With r²SCAN, we obtain for InAlCo2O8 (P-1, triclinic) (remark: another spin order may be lower) a magnetic moment of 4.00 μB per formula unit. Calculations on Fe15Pt (Pm-3m, cubic) with AM05 yield a magnetic moment of 36.55 μB per formula unit. With vdW-DF-cx, we obtain for TiS3 (P21/m) a magnetic moment of 0.00 μB per formula unit. With BLYP, we obtain for EuMg2Sb2 (P-3m1) a magnetic moment of 7.0 μB per formula unit. With r2SCANh, we obtain for Sn7VO16 (C2) (remark: the magnetic order is undecided) a magnetic moment of 1.00 μB per formula unit. Calculations on CrF5 (C2/c, monoclinic) with r2SCAN+U+rVV10 yield a magnetic moment of 1.00 μB per formula unit. Calculations on Ni5Pt2Fe2Mn (P4mm, tetragonal) with WC (remark: another spin order may be lower) yield a magnetic moment of 11.72 μB per formula unit. Calculations on Ta2ZnN4 (P4122, tetragonal) with r²SCAN yield a magnetic moment of 0.00 μB per formula unit. With r2SCAN+rVV10, we obtain for CdOHF (P212121, orthorhombic) a magnetic moment of 0.00 μB per formula unit. Calculations on HgZn2Al3 (P63/mmc) with r²SCAN yield a magnetic moment of 0.00 μB per formula unit. Calculations on Ti4K2F13 (I4mm, tetragonal) with r2SCAN+U yield a magnetic moment of 0.00 μB per formula unit. With r²SCAN, we obtain for PdAs2O6 (P-31m, trigonal) a magnetic moment of 0.00 μB per formula unit. With optB86b-vdW, we obtain for MnLi2SiSe4 (I-42m, tetragonal) (remark: another spin order may be lower) a magnetic moment of 5.00 μB per formula unit. Calculations on wolframite-type VInO4 (P2/c, monoclinic) with r²SCAN yield a magnetic moment of 0.00 μB per formula unit. Calculations on Nb2Sn2O5 (P21/c, monoclinic) with r2SCAN+rVV10 yield a magnetic moment of 0.00 μB per formula unit. Calculations on Fe14Y2B (P42/mnm, tetragonal) with PBE yield a magnetic moment of 30.62 μB per formula unit.